Calculated properties

Compound; Space group; Case; Theory; Surface energy [J/m²]
TaNiGa(110); F-43m; terminated by a half-occupied layer of TaNiGa, with TaNiGa beneath; r²SCAN; 2.83
YSb3Se6(001); P21/m; -; r2SCAN+rVV10; 0.25
Li3PaSe4(010); P2/c; -; r²SCAN; 0.34
Sc6As5Te; C2/m; (10-1) surface; r2SCAN+rVV10; 0.82